rhombohedral Ag6(PF6)F6 in R-3, rhombohedral
functional: r2SCAN
total magnetic moment: 1.00 μB/formula unit

hexagonal CrNiAs in P-62m, hexagonal
functional: PBEsol
total magnetic moment: 2.83 μB/formula unit